| Crystal | Space group | Theory | Remark | Result |
|---|---|---|---|---|
| B1 Cl1 Ho4 O7 | P2$_1$/c | r2SCAN | 4f levels left out | energy above hull (E$_{hull}$) 0.0 meV per atom; ρ 7.61 g/cm^3 |
| ordered AgGa$_{0.5}$Al$_{0.5}$Se$_2$ | I$\bar{4}$ | r²SCAN + spin-orbit coupling | - | undoped conductivity σ along lattice vector a divided by scattering time τ at 900 K 0.0021 ×10¹⁸ per Ω m s; undoped electrical conductivity over relaxation time along the c axis at 900 K 0.0022 ×10¹⁸ per Ω m s |